{"formula": "Hf₄NSe₅", "sg": "C2/m, no. 12", "xc": "DFT (r2SCAN)", "states at the Fermi level per eV per atom of its element (Hf 5d)": 0.48, "states at the Fermi level per eV per atom of its element (N 2p)": 0.033, "states at the Fermi level per eV per atom of its element (Se 4p)": 0.12}
{"formula": "Sc₅Zr₃ intermetallic", "sg": "Cmmm, no. 65", "xc": "DFT (r2SCAN)", "states at the Fermi level per eV per atom of its element (Sc 3d)": 0.91, "states at the Fermi level per eV per atom of its element (Zr 4d)": 1.26}